First-principles data

Fm-3m Pd(100) on Pnnm CuSe2(101) was studied in r²SCAN+rVV10, where its work of separation equals 2.42 J/m², its shortest distance across equals 2.38 Å and its contact potential equals -0.0419 eV.
Within r²SCAN+rVV10, Mo(110) on baddeleyite-type HfO2(001) (remark: this method failed a lab check: a work of adhesion's change between two substrates) is found to have a work of separation of 2.21 J/m², a work of adhesion (at most twice the metal's surface energy) of 2.21 J/m² and a contact angle of 110 degrees.
BaSnO3(110) covered by BaSrTi2O6(100) [perovskite (110)], lattice match 2 was studied in r²SCAN+rVV10, where its work of separation equals 3.03 J/m², its shortest distance across equals 2.03 Å and its interface dipole equals -0.377 eV.
Within r²SCAN+rVV10, C2/m As2Te3(201) on I-42d CuInSe2(110) is found to have a work of separation of 0.29 J/m², a shortest distance across of 2.89 Å and an interface dipole of -0.70 eV.
Y2Si2O7(110) covered by hexagonal MoS2(0001) was studied in r²SCAN+rVV10, where its work of separation equals 0.341 J/m², its shortest distance across equals 2.82 Å and its interface dipole equals -0.0879 eV.
Within r²SCAN+rVV10, AlInN2(100) [wurtzite (11-20)] covered by ZnO(11-20), lattice match 3 is found to have a work of separation of 3.60 J/m², a shortest distance across of 1.85 Å and an interface dipole of -0.382 eV.
InF3(01-12) covered by SnSb2Te4(0001) was studied in r²SCAN+rVV10, where its work of separation equals 0.111 J/m², its shortest distance across equals 2.75 Å and its interface dipole equals -0.183 eV.
Within r²SCAN+rVV10, CuBSe2(101) covered by CuAu3(110) (remark: this method failed a lab check: work of separation) is found to have a work of separation of 1.59 J/m².